At the r²SCAN level, TiVMo (P3m1) (remark: the magnetic order is undecided) shows a total magnetic moment per atom of 0.15 Bohr magnetons per atom.
According to HSEsol, Cs5Te3 (I4/m) has a total magnetic moment per atom of 0.00 Bohr magnetons per atom.
At the r2SCAN+rVV10 level, ordered NiTe0.5S0.5 (P4/nmm) shows a total magnetic moment per atom of 0.00 Bohr magnetons per atom.
At the r²SCAN level, In6Ge2IrO8 (Fm-3m) shows a total magnetic moment per atom of 0.04 Bohr magnetons per atom.
At the r²SCAN level, Pd3GaO6 (Cmmm) shows a total magnetic moment per atom of 0.00 Bohr magnetons per atom.
According to r²SCAN, FeNi4Pt3 (C2/m) has a total magnetic moment per atom of 0.91 Bohr magnetons per atom.
According to HSEsol, NiGaP (F-43m) (constrained to the NiAlP lattice) has a total magnetic moment per atom of 0.00 Bohr magnetons per atom.
According to r²SCAN, Ni9Al2Te (P4/mmm) has a total magnetic moment per atom of 0.15 Bohr magnetons per atom.
At the r2SCAN+U level, FeSb2O4 (P4_2/mbc) shows a total magnetic moment per atom of 0.00 Bohr magnetons per atom.
According to r2SCAN+U, GeMoO2 (P2/c) has a total magnetic moment per atom of 0.00 Bohr magnetons per atom.
According to HSEsol, Ba2ZnUO6 (Fm-3m) has a total magnetic moment per atom of 0.00 Bohr magnetons per atom.
At the HSE level, W2Be2C3 (P63/mmc) shows a total magnetic moment per atom of 0.00 Bohr magnetons per atom.
According to r2SCAN+SOC, LuFeNO (P4/mmm) has a total magnetic moment per atom of 1.00 Bohr magnetons per atom.
According to HSE, AgGaOS (P2_1/c) has a total magnetic moment per atom of 0.00 Bohr magnetons per atom.
According to r²SCAN, VNiRhPd (I-4m2) has a total magnetic moment per atom of 0.05 Bohr magnetons per atom.
According to r2SCAN+rVV10, GdTe2 (P4/nmm) has a total magnetic moment per atom of 0.00 Bohr magnetons per atom.